DFT results

Calculations on Co$_3$Hf$_2$Ru (R$\bar{3}$m, no. 166) with r2SCAN yield an unscreened plasma energy of the conduction electrons of 3.75 eV, a minimum unscreened plasma energy over polarizations of 3.65 eV, a lowest-energy plasmon of 16.72 eV, a solar-weighted absorptance of an optically thick sample of 37 %, a daylight transmittance of a 10 nm film of 14 % and a width of the hyperbolic region of 0.00 eV.
Calculations on orthorhombic dicalcium germanide with r2SCAN yield a Pugh's ratio B/G of 1.62, a longitudinal sound velocity of 4.79 km s⁻¹, a sound velocity v$_T$ (shear mode) of 2.79 km s⁻¹, a mean sound speed of 3.09 km s⁻¹, a Debye temperature T$_D$ of 304 K and a theoretical minimum κ$_L$ of 0.63 W/(m K).
Calculations on IMnNiO$_6$ (C2/c, no. 15) with r²SCAN+U yield a volume of 10.7 Å³/atom.
With r²SCAN with spin–orbit coupling, we obtain for n-type conduction in BiLa$_3$O$_4$Se$_3$ (Amm2, no. 38) a maximum PF/τ at 300 K of 9.4 ×10¹⁰ W/(m K² s), a maximum PF/τ at 600 K of 26 ×10¹⁰ W/(m K² s) and a maximum PF/τ at 900 K of 47 ×10¹⁰ W/(m K² s).
With r2SCAN, we obtain for V3Au (Cmmm) a real dielectric function ε$_1$(633 nm) of -2.7 and an absorptive part ε$_2$ of the complex permittivity for 633 nm light of 27.
With r2SCAN, we obtain for TiAl/H-terminated diamond (111) an interface energy E$_{int}$ of 0.72 J/m².
Calculations on FeMn$_3$Ni$_2$ (P4/mmm, no. 123) (+3% (110) biaxial strain) with MEAM (force field) yield a volume of 12.2 Å³/atom.
With PET-OMat-S (machine-learned potential), we obtain for Ag$_2$Al$_5$Co$_2$Pt (C2/m, no. 12) a volume of 14.2 Å³/atom.